crystal, symmetry, functional, result
Cs20K6Si6O25, R3, DFT-r2SCAN, unit cell volume (hexagonal axes) 4237 Å³; number of formula units Z 3
AuCuHgSiS4, "I-4, tetragonal", r2SCAN+SOC, unit cell volume 326.2 Å³; number of atoms in the cell 16; volume per atom 20.39 Å³
HfWC2, "R-3m, rhombohedral", DFT (LDA), "unit cell volume (hexagonal axes, 12 atoms) 130.4 Å³"
TiMo3Si2C6, "P3m1, trigonal", HISS+SOC, unit cell volume 140.4 Å³; number of formula units Z 1; volume per atom 11.70 Å³
Pb4Te3Se, "Pmmm, orthorhombic", SevenNet-0 (machine-learned potential), unit cell volume (8 atoms) 272.9 Å³
Ni3Ga2Al, "P-3m1, trigonal", SCAN+rVV10, unit cell volume (6 atoms) 69.55 Å³; volume per atom 11.59 Å³
KMoO2, R-3m, r2SCAN+U, "unit cell volume (hexagonal axes, 12 atoms) 165.4 Å³"
Ni3Pb, "Pm-3m, cubic", DFT-r2SCAN, unit cell volume 53.31 Å³; number of atoms in the cell 4
CsPt2Au, P63/mmc, DFT-r2SCAN, unit cell volume (8 atoms) 232.9 Å³
Hf2Rh2Zn, P4/mbm, DFT-PBEsol, unit cell volume (Z = 2) 171.1 Å³
ScHf4N6, "Cmcm, orthorhombic", DFT-r2SCAN, unit cell volume 527.6 Å³; number of formula units Z 4
ThIrSi, "I41md, tetragonal", DFT-r2SCAN, unit cell volume 251.6 Å³; number of formula units Z 4
Mg2GeSiAs4, "I-4, tetragonal", DFT (LDA), unit cell volume (16 atoms) 375.1 Å³; volume per atom 23.45 Å³
Mo31O45(TeO3), "R3, rhombohedral", r2SCAN+U, unit cell volume (hexagonal axes) 2914 Å³; number of atoms in the cell 240
Ta3NiSi4, "Pm, monoclinic", MACE-MPA-0 (machine-learned potential), unit cell volume (8 atoms) 115.8 Å³
La6RuGa2, P-62m, DFT-r2SCAN, unit cell volume 262.1 Å³; number of atoms in the cell 9
MgY2, "Cmcm, orthorhombic", MEAM (force field), unit cell volume (12 atoms) 346.9 Å³
BaAg6Se4, P-6m2, DFT-r2SCAN, unit cell volume 245.0 Å³; number of formula units Z 1
GaBN2, "P3m1, trigonal", rev-vdW-DF2, unit cell volume (Z = 1) 51.75 Å³; volume per atom 12.94 Å³
Au2HfO5, "Fdd2, orthorhombic", DFT-r2SCAN, unit cell volume (Z = 16) 1718 Å³; volume per atom 13.42 Å³
tin carbide, "P63/mmc, hexagonal", WC, unit cell volume (Z = 2) 62.72 Å³
CsBiH, "C2/m, monoclinic", PET-MAD-S 1.6 (machine-learned potential), unit cell volume 454.5 Å³; number of formula units Z 4; volume per atom 37.88 Å³
NiV2S4, "C2/m, monoclinic", revPBE, unit cell volume (14 atoms) 214.9 Å³; volume per atom 15.35 Å³
cubic perovskite thallium manganese chloride, -, revTPSS, unit cell volume 124.2 Å³; number of formula units Z 1